Calculated properties

Compound & Symmetry & Functional & Remark & Result \\
\hline
VUO5 & Pma2, no. 28 & r2SCAN+rVV10 & - & net magnetic moment per formula unit 0.00 μB \\
GdCo3NiB4 & Pmn21 & DFT (r2SCAN) & - & total spin moment 0.00 μB per formula unit \\
NaPuMoO8Se & I-4, no. 82 & r2SCAN+U & - & magnetic moment 5.00 μB per formula unit \\
Al2VGe & P4/mmm, no. 123 & DFT (PBEsol) & another spin order may be lower & net moment 1.28 μB/formula unit \\
Cs3SiH3I2 & P3m1, no. 156 & DFT (r2SCAN) & - & total magnetic moment 0.00 μB per formula unit \\
W2VNbS4Se4 & P-6m2, no. 187 & DFT (LDA) & - & magnetic moment 0.00 μB per formula unit \\
AlNaSi3 & I4mm, no. 107 & DFT (PBEsol) & - & magnetic moment 0.00 μB/formula unit \\
NbMnRu2 & P4/mmm & hybrid DFT (HSE06) & other calculations of this phase find no net moment & net moment per formula unit 4.02 μB \\
Al2CuZr & P4/mmm, no. 123 & DFT (r2SCAN) & - & net magnetic moment 0.00 μB per formula unit \\
NaLuSi2O8H4 & P2_1, no. 4 & r2SCAN+rVV10 & - & total magnetic moment 0.00 μB per formula unit \\
Al2SrSiO3N2 & P2_12_12_1, no. 19 & DFT (r2SCAN) & - & total spin moment per formula unit 0.00 μB \\
NbOsO4 & P2_12_12, no. 18 & DFT (r2SCAN) & - & magnetic moment per formula unit 0.00 μB \\
AcTmO3 & Pnma, no. 62 & DFT (r2SCAN) & 4f moments left out & total magnetic moment 0.00 μB/formula unit \\
BiPbO2Cl & Cmcm, no. 63 & DFT (r2SCAN) & - & net moment 0.00 μB/formula unit \\
TiHf2N4 & I-42d, no. 122 & DFT (r2SCAN) & - & total magnetic moment 0.00 μB per formula unit \\
MoLiO2 & R-3m, no. 166 & r2SCAN+U & - & magnetic moment 0.00 μB per formula unit \\
Mg2Sb4SiI8 & P3m1, no. 156 & r2SCAN+rVV10 & - & net moment per formula unit 0.00 μB \\
Nd2Ir2O7 & Cmc21 & DFT (r2SCAN) & 4f moments left out; the magnetic order is undecided & total magnetic moment 1.64 μB per formula unit \\
Cr3BC2 & P63mc & DFT (PBE) & - & magnetic moment 0.00 μB per formula unit \\
GeSiS4 & I222, no. 23 & hybrid DFT (HSE06) & - & total magnetic moment per formula unit 0.00 μB \\
NiFeBaP2O8 & R3, no. 146 & DFT (r2SCAN) & another spin order may be lower & net magnetic moment 6.00 μB per formula unit \\
La6B2N7 & C2/m & r2SCAN+rVV10 & - & total spin moment 0.00 μB/formula unit \\
SnZnK2 & Cmcm, no. 63 & hybrid DFT (HSE06) & - & net moment 0.00 μB/formula unit \\
TiSiO4 & F-43m & DFT (r2SCAN) & - & magnetic moment 0.00 μB per formula unit \\
ErLuO4 & Cm, no. 8 & DFT (r2SCAN) & 4f moments left out & magnetic moment 0.00 μB/formula unit \\
antiperovskite Mg3AsN & Pm-3m, no. 221 & DFT (r2SCAN) & - & total magnetic moment 0.00 μB per formula unit \\
NbZrB2 & Amm2, no. 38 & DFT (PBE) & - & net moment per formula unit 0.00 μB \\
PtFe2 & Fm-3m & hybrid DFT (HSE06) & another spin order may be lower & magnetic moment 7.72 μB/formula unit \\
Mn2Rb3CAs2 & I4/mmm, no. 139 & DFT (r2SCAN) & - & total spin moment per formula unit 0.00 μB \\
TiMnBr5 & P-1, no. 2 & r2SCAN+U+rVV10 & - & total magnetic moment 0.00 μB/formula unit \\
Re3CoO & P-3m1 & DFT (r2SCAN) & - & magnetic moment 0.00 μB per formula unit \\
La2Po3 & R-3m & DFT (r2SCAN) & - & total magnetic moment 0.00 μB/formula unit \\